Computed values

Formula & Symmetry & Method & Result \\
\hline
Li$_2$Sr$_3$(O$_2$)$_4$ & C2/m, #12 & HSE06 & unit cell volume (26 atoms) 327.1 Å³; volume per atom 12.58 Å³ \\
dysprosium orthoniobate & C2/c, #15 & r2SCAN & unit cell volume 297.0 Å³; number of atoms in the cell 24 \\
Fr$_5$InTe$_4$ & C2, #5 & r2SCAN+rVV10 & unit cell volume 2056 Å³; number of formula units Z 4 \\
SnGe8Si3 & P3m1 & PBEsol & unit cell volume (Z = 1) 275.3 Å³ \\